DFT (r2SCAN) run on tetragonal NdCoSb2 (space group P4/nmm) finished: maximum atomic-sphere spin moment excluding 4f moments = 1.40 Bohr magnetons
hybrid DFT (HSE06) run on monoclinic CZSiS (space group Pc), zinc antisite on the copper site, site 2a: 0.25 0.33 0.75 finished: (-1/+1) level relative to the valence band maximum = 2.60 eV, (-1/+1) level's depth below the conduction band minimum = 0.45 eV
r2SCAN+rVV10 run on orthorhombic CsCeHgS3 (space group Cmcm) finished: m_e* = 0.40 m_e
DFT (r2SCAN) run on hexagonal Mg3In (space group P6_3/mmc) (remark: without LO-TO splitting) finished: maximum zone-center phonon frequency (no LO-TO splitting) = 255 cm-1